compound	space group	method	result
Sc₂Se₃(001) (Fddd) on ZnSe(110) (F4̄3m)	-	r2SCAN+rVV10 with HSE06 band edges	valence offset (film less substrate) 0.23 eV; conduction offset (film less substrate) -0.86 eV
La5Zn2O2	Ima2	r2SCAN+rVV10	plasma frequency 1.78 eV; rms Fermi velocity 2.43 ×10⁵ m/s; resistivity times mean free path 40.5 ×10⁻¹⁶ Ω m²; lowest plasma frequency 1.54 eV; highest plasma frequency 1.99 eV; resistivity times mean free path along best axis 30.9 ×10⁻¹⁶ Ω m²